| crystal | space group | case | method | remark | result |
|---|---|---|---|---|---|
| Ag2 O3 Te1 | P2_1/c, #14 | - | r2SCAN | - | Ag-projected ⟨ω_ph⟩ 74 cm⁻¹; Te-projected ⟨ω_ph⟩ 170 cm⁻¹; O-projected ⟨ω_ph⟩ 361 cm⁻¹ |
| interface between ScCo and InP (110) | - | - | r2SCAN | - | interfacial energy γ -0.75 J/m² |
| Ir1 Sb2 | P2_1/c, #14 | p-type transport | r2SCAN + spin-orbit coupling | The undoped crystal's own electrons and holes change the coefficient by 10 μV/K or more up to 10¹⁸ per cm³ at 600 K and up to 10¹⁹ at 900 K, and the second set's often at heavier doping and lower temperature too. Those values hang on the gap, and on giving electrons and holes the same relaxation time. HSE06 gives these bands a gap of 0.81 eV | thermopower S with 1e+18 carriers/cm³ at 600 K 465 uV/K; thermopower S with 1e+19 carriers/cm³ at 600 K 423 uV/K; thermopower S with 1e+20 carriers/cm³ at 600 K 233 uV/K; thermopower S with 1e+21 carriers/cm³ at 600 K 88 uV/K |
| Ni1 Pd3 Si4 | P2_1/m, #11 | neutral vacant Ni site, Ni-rich conditions | r2SCAN | - | unrelaxed defect formation energy 2.09 eV; change in total magnetization 0.0 μB |
| Hg2 S3 Zn1 | Cmc2_1, #36 | H interstitial defect | r2SCAN with HSE06 band edges | - | transition level ε(0/+) measured from the VBM 1.25 eV; transition level ε(0/+) measured down from the CBM 0.01 eV |
| Mg2CdZn2Te5 | I-4m2 | - | r2SCAN+rVV10 and r2SCAN | signs depend on the cell's orientation | piezoelectric tensor component e15 -0.08 C m⁻²; piezoelectric tensor component e31 -0.05 C m⁻² |
| Ag1 Co1 Sc3 | Fmmm, #69 | - | r2SCAN | - | number of 3d electrons per scandium atom in filled states 1.9; occupied Sc 3d band centre relative to E_F -1.52 eV; number of 3d electrons per cobalt atom in filled states 7.9; occupied Co 3d band centre relative to E_F -1.91 eV; number of 4d electrons per silver atom in filled states 9.7; occupied Ag 4d band centre relative to E_F -5.28 eV |
| Ge1 O4 Zr1 | I4_1/amd, #141 | (110) slab, terminated by 2 O over ZrGe, from the bulk band edges | r2SCAN | - | surface ionization energy 8.38 eV |
| Co1 O5 S1 | C2/c, #15 | - | HSE06 | - | theoretical minimum direct band gap 0.83 eV |
| Cu3 Sc2 Zn1 | P6_3/mmc, #194 | - | r2SCAN | - | imaginary part of the interband dielectric function at 3 eV 8.0; imaginary part of the interband dielectric function at 5 eV 6.1 |
| Na1 Te2 Tl3 | C2/m, #12 | - | r2SCAN+rVV10 | - | Te 5p-band center vs. VBM (occupied states) -1.86 eV |
| Br6 In1 Na2 V1 | P1, #1 | - | r2SCAN+U+rVV10 shifted to the HSE06 gap | - | theoretical E_onset − E_g 0.00 eV; direct optical absorption onset E_onset at 10 μm⁻¹ 1.50 eV; coefficient of direct absorption for 589 nm light 0.088 per μm; photovoltaic efficiency limit of a 0.5 μm film from direct optical transitions 24.2 % |